{"formula": "MnFe2S4", "sg": "Pc", "xc": "DFT (r2SCAN)", "net magnetic moment [μB per formula unit]": 0.00}
{"formula": "NaCl-type AmP", "xc": "DFT (PBEsol)", "total spin moment [μB per formula unit]": 5.99}
{"formula": "silver copper fluoride (AgCu3F6)", "sg": "C2/m", "xc": "r2SCAN+U", "net magnetic moment [μB per formula unit]": 0.00}
{"formula": "BaB6O10", "sg": "P21", "xc": "DFT (r2SCAN)", "total spin moment [μB/formula unit]": 0.00}